Simulation summary

* Sc<sub>3</sub>IrPd<sub>2</sub> [Cmmm]: DFT-r2SCAN interband ε<sub>2</sub> at 0.5 eV 74, interband ε<sub>2</sub> at 0.75 eV 39, interband ε<sub>2</sub> at 1 eV 24, interband ε<sub>2</sub> at 1.25 eV 12, interband ε<sub>2</sub> at 1.5 eV 8.9, interband ε<sub>2</sub> at 2 eV 8.3
* Li<sub>3</sub>CaFeN<sub>3</sub> [R-3]: DFT-r2SCAN site-resolved magnetic moment (Ca) 0.04 μB, site-resolved magnetic moment (Fe) 2.16 μB, site-resolved magnetic moment (N) 0.09 μB
* Zn3GaAlSe6 [R3], at 300 K: DFT-r2SCAN phonon frequency below which 50% of the heat is carried for a grain size of 100 nm 46 cm-1, phonon frequency below which 90% of the heat is carried for a grain size of 100 nm 83 cm-1
* ZrCrZn<sub>11</sub> [C2/m]: DFT-r2SCAN formation energy from the elements -0.11 eV atom⁻¹
* Sr2Mg2P3 [C2/m], electrons: r2SCAN + spin-orbit coupling (remark: The undoped crystal's own electrons and holes change the coefficient by 10 μV/K or more up to 10¹⁹ per cm³ at 900 K, and the second set's often at heavier doping and lower temperature too. Those values hang on the gap, and on giving electrons and holes the same relaxation time. r2SCAN usually makes a gap too narrow. HSE06 gives these bands a gap of 1.10 eV) thermopower at 300 K for a doping level of 1e+18 cm⁻³ -488 uV/K, thermopower at 300 K for a doping level of 1e+19 cm⁻³ -294 uV/K, thermopower at 300 K for a doping level of 1e+20 cm⁻³ -126 uV/K
* NiB12H12 [C2/c]: r2SCAN+rVV10 electron DOS mass m<sub>de</sub> 8.4 m_e, effective density of states at the conduction band edge at 300 K 6.1e+20 cm^-3, ΔE to next CB (same spin) 0.00 eV, absolute energy difference between the majority- and minority-spin conduction band edges 3.70 eV, effective hole mass 4.4 m_e, density-of-states mass m<sub>d</sub>* for holes 4.7 m_e
* ordered Hf<sub>0.5</sub>Zr<sub>0.5</sub>O<sub>2</sub> [Pc], substitutional Sc impurity at the Hf site complexed with a substitutional La impurity at the Hf site, alloy in an ordered configuration: DFT-HSE06 (remark: the host may rearrange around La_Hf–Sc_Hf(0)) trap level E<sub>t</sub> − E<sub>v</sub> (−2/0) 1.30 eV, trap depth E<sub>c</sub> − E<sub>t</sub> (−2/0) 4.28 eV
* Mn2Co4Ga2C [I4/mmm]: DFT-r2SCAN (remark: metallic, and in good metals electrons carry most of the heat) B/G ratio 2.04, longitudinal sound velocity v<sub>L</sub> 6.36 km/s, shear sound velocity 3.46 km/s, average elastic wave velocity v<sub>m</sub> 3.86 km/s, Debye characteristic temperature 513 K, κ<sub>ph</sub>,min 1.5 W m⁻¹ K⁻¹
* NiPdO3 [Imm2]: r2SCAN+U density of electronic states at ε<sub>F</sub> 0.049 per eV per atom
* SrPbHgO2Cl2 [Cm]: MACE-MPA-0 (machine-learned potential) bulk modulus 35 GPa
* KInS<sub>2</sub> [C2/c]: DFT (LDA) formation energy from the elements -0.98 eV atom⁻¹
* rhombohedral perovskite lanthanum aluminium oxide, substitutional N impurity at the O site complexed with a substitutional Ca impurity at the La site: DFT-r2SCAN binding energy for Ca<sub>La</sub> (q = -1) + N<sub>O</sub> (q = +4) → (Ca<sub>La</sub>-N<sub>O</sub>) (q = +3) (energy released on pairing) 1.55 eV, binding energy for Ca<sub>La</sub> (q = -1) + N<sub>O</sub> (q = +3) → (Ca<sub>La</sub>-N<sub>O</sub>) (q = +2) (energy released on pairing) 1.03 eV, binding energy for Ca<sub>La</sub> (q = -1) + N<sub>O</sub> (q = 0) → (Ca<sub>La</sub>-N<sub>O</sub>) (q = -1) (energy released on pairing) 0.03 eV, binding energy for Ca<sub>La</sub> (q = -1) + N<sub>O</sub> (q = -1) → (Ca<sub>La</sub>-N<sub>O</sub>) (q = -2) (energy released on pairing) -0.21 eV